Computed values

With r²SCAN, we obtain for the (2 2 1) face of CaSr₃O₄ (space group Cmmm, #65) (Sr₂O₂-terminated, with SrCaO₂ beneath and, on the other side, SrCaO₂-terminated, with Sr₂O₂ beneath) a mean E_surf of 1.00 J m-2, a height of occupied surface states above the valence-band maximum (VBM) of 0.31 eV, an onset of empty surface states below the bulk CB edge of 0.72 eV and an average of the principal surface stresses (mean of both faces, tension positive) of 0.7 N/m.

Calculations on lithium aluminum nitride (Li₃AlN₂) (space group Ia-3, #206) with r²SCAN yield a Li-projected ⟨ωph⟩ of 469 cm⁻¹, an Al-projected ⟨ωph⟩ of 430 cm⁻¹ and a N-projected ⟨ωph⟩ of 512 cm⁻¹.

Calculations on Al₁₆Fe₃₂Ta₁₅Ti (space group Im-3m, #229) (double counting: fixed, bands: r2scan, kelvin: 600) with r2SCAN+DMFT at 600 K with a fixed double counting, paramagnetic yield an Eg (DMFT, paramagnetic) of 0.0 eV, a mass renormalisation factor within DMFT of 1.22, a DMFT electronic specific heat coefficient per formula unit of 31.6 mJ/(mol K²), a maximum persistent local moment μ_loc (one Cartesian component, paramagnetic DMFT) of 0.08 μ_B and a highest DMFT-calculated instantaneous local moment along the quantization axis of 1.55 μ_B.

Calculations on the (010) surface of CuPdBiSe3 (space group P212121) (11.9 Å film) with HISS yield a calculated smallest direct gap of 1.170 eV.

Calculations on holes in radium fluoride (RaF₂) (space group Fm-3m, #225) with r2SCAN + SOC (remark: The holes are so heavy that they may hop rather than move in bands, which the calculation assumes) yield a S (600 K, doping 1e+18 cm⁻³) of 887 μV K⁻¹, a S (600 K, doping 1e+19 cm⁻³) of 688 μV K⁻¹, a S (600 K, doping 1e+20 cm⁻³) of 490 μV K⁻¹ and a S (600 K, doping 1e+21 cm⁻³) of 292 μV K⁻¹.

With r²SCAN, we obtain for Rh₂PtTe₂ (space group Ibam, #72) an interband imaginary permittivity ε″ at 3 eV of 13 and an interband imaginary permittivity ε″ at 5 eV of 7.5.

Calculations on SrIr3Si2 (space group P6/mmm) with r²SCAN yield a plasma frequency of 6.01 eV, a vF,rms of 8.14 ×10⁵ m/s, a figure of merit ρ0λ of 12.0 ×10⁻¹⁶ Ω m², a lowest free-carrier plasma energy of 3.47 eV, a Drude plasma energy (maximum over directions) of 9.18 eV and an electrical resistivity times electron mean free path (ρ·λ) for transport along the best axis of 5.60 ×10⁻¹⁶ Ω m².

With HSE06, we obtain for Co(H₂PO₄)₂·2H₂O (space group P2₁/c, #14) an electronic contribution to the dielectric constant of 2.48, a refractive index n of 1.57, a Δn of 0.066, a reflectivity below the band gap of 0.050 and an electronic polarisability of 14.5 Å³ per formula unit.

Calculations on I23 Bi12GeO20(100) on F-43m SiC(100) with r2SCAN+rVV10 yield a shortest nearest-neighbour distance across the interface of 1.58 angstrom.

Calculations on Zn₂MgTeO₆ (space group C2/c, #15) (600 K) with r²SCAN yield an ω at 50% κph accumulation of 58 cm⁻¹ and an ω at 90% κph accumulation of 127 cm⁻¹.

With r²SCAN, we obtain for Fe₄Ti₅Hf (space group P4/mmm, #123) a resistivity × MFP, worst axis of 42.9 ×10⁻¹⁶ Ω m².

Calculations on SnCd₅S₄Te₂ (space group P3m1, #156) (fixed Cd₅ZnS₄Te₂ cell) with r²SCAN yield an average distance from each atom to its closest neighbor of 2.573 angstrom and a mean distance between the tin site and the 4 closest atoms of 2.723 angstrom.

With HSE06, we obtain for Sr₂₄Nb₁₅O₆₄Se (space group R3m, #160) a calculated band gap of 2.41 eV.

Calculations on a P dopant on a Si site (P_{Si}) in wurtzite-stannite ZnAg₂SiS₄ (at the defect's most favorable μ limit) with r2SCAN with HSE06 band edges yield a ΔHf (EF = E_VBM + Eg/2) of 1.04 eV.

With HSE06, we obtain for Cs3PO3F2 (space group Fmm2) a calculated Eg (direct) of 6.27 eV and a calculated band gap with SOC of 6.27 eV.

With r²SCAN, we obtain for MnMg₂CaSe₄ (space group I4/mmm, #139) (300 K) a Λ_median of heat-carrying phonons of 24 nm, a median heat-carrier speed of 2.7 km/s and a median lifetime of the phonons responsible for heat conduction of 8.0 ps.

With r2SCAN+U shifted to the HSE06 gap, we obtain for HgCoPuO6 (space group P-31c) a calculated excess of the optical onset over the energy gap of 0.21 eV, a direct absorption onset at α = 10 μm⁻¹ of 2.59 eV, an optical absorption coefficient for vertical transitions at a wavelength of 589 nm of 0.28 per μm and a maximum theoretical PV efficiency for a 0.5-micrometer-thick absorber (direct absorption only) of 17.2 %.

With r2SCAN + SOC, we obtain for PtCoMnTi (space group F-43m, #216) a mL(Mn) with spins along the a direction of 0.017 μ_B, a mL(Co) with spins along the a direction of 0.037 μ_B and a mL(Pt) with spins along the a direction of 0.057 μ_B.

With LDA, we obtain for Sc₃Se₂S₂ (space group C2/m, #12) (remark: doubtful: it includes the strain energy of another functional's geometry) an E_form of -1.97 eV atom⁻¹.

Calculations on Al₅Ag (space group P4/mmm, #123) with HSE06 yield an E_form of 0.00 eV atom⁻¹.

With PBEsol, we obtain for CdPd₅P (space group P4/mmm, #123) a basal-plane resistivity due to electron-phonon scattering at 300 K of 11.31 micro-ohm cm, a c-axis electron-phonon resistivity at 300 K of 9.504 micro-ohm cm, an electron-phonon coupling constant λ of 0.201 and an electronic MFP λe (T = 300 K) of 15.54 nm.

Calculations on Sm on Mg's site in Mg2Al4Si5O18 (space group Cccm) (in the growth that favours it most) with r2SCAN with HSE06 band edges yield an E_f(q = +1, EF = E_VBM) of -2.64 eV, an E_f(q = 0, EF = E_VBM) of 2.92 eV and an E_f(q = -1, EF = E_VBM) of 9.95 eV.

With r2SCAN+rVV10, we obtain for P31c Si3N4(10-10) on Fm-3m Ir(100), which rearranged (remark: this method missed its lab check) an out-of-plane high-frequency dielectric constant of the film of 4.07.

Calculations on Na2SiN2 (space group C2/m) (on the lattice of Na2CN2) with r²SCAN yield a lowest zone-center optical phonon frequency (negative if imaginary) of 55.02 cm⁻¹, an average high-frequency dielectric constant of 4.384 and a long-wavelength refractive index n∞ averaged over polarisation directions of 2.094.

Calculations on a Sb dopant on a S site (Sb_{S}) (next to 1 Cr and 2 In) in a sheet of CrInS₃ (1-in-12 replacement) with HSEsol (remark: doubtful: the moment doesn't fit the electron count, so bands are partly filled on this k-mesh) yield a calculated energy gap between occupied and unoccupied states of 0.000 eV, a total spin magnetic moment of the cell of 12 μ_B and a maximum site-projected spin moment of 3.285 μ_B.

With PBEsol, we obtain for TaWRh4Ni2 (space group P1) an E_form of -0.38 eV atom⁻¹.

With HSEsol, we obtain for In₇BiLa₂₄O₄₈ (space group Cm, #8) a calculated band gap with SOC of 3.38 eV, a theoretical density of 6.62 g/cm³ and a decomposition energy ΔEd (compound minus competing phases) of 32 meV/atom.

With r²SCAN, we obtain for SnRh₂Ca₂ (space group P4/mbm, #127) an average Bader volume of Ca of 13.9 Å³, an average Bader volume of Rh of 25.8 Å³ and an average Bader volume of Sn of 28.1 Å³.

Calculations on La3Pd2Zn9 (space group Immm) with r²SCAN yield an unscreened free-electron (Drude) plasma energy of 3.51 eV, a minimum unscreened ħω_p over polarizations of 2.73 eV, a lowest plasmon energy ħω_pl of 12.50 eV, a localized surface plasmon resonance quality factor −ε1/ε2 at 633 nm of 0.50, a solar absorptance of an opaque sample of 34 % and a visible light transmittance of a 10 nm film of 26 %.

Calculations on NbHfSi (space group I4/mmm, #139) with r²SCAN yield a V/N of 17.7 Å³ per atom.

With r2SCAN+rVV10, we obtain for C₁₆H₁₉BrO₂S (space group P-1, #2) a Vzz(S) of -18.8 ×10²¹ V/m², a (Vxx − Vyy)/Vzz at the S site of 0.30, a magnitude of the S quadrupole coupling constant of 31.5 MHz, a maximum sulfur nuclear quadrupole resonance (NQR) frequency of 16.0 MHz, a Vzz(Br) of 73.3 ×10²¹ V/m² and a (Vxx − Vyy)/Vzz at the Br site of 0.02.

With r²SCAN, we obtain for MgAlBO4 (space group Pnma) a Mg-projected ⟨ωph⟩ of 338 cm⁻¹, an Al-projected ⟨ωph⟩ of 437 cm⁻¹, a B-projected ⟨ωph⟩ of 826 cm⁻¹ and an O-projected ⟨ωph⟩ of 555 cm⁻¹.